crystal & symmetry & method & magnetic polarization (J = μ_0M) from r2SCAN [T] \\
\hline
RbFeF4 & P4/mbm, no. 127 & DFT-r2SCAN & 0.00 \\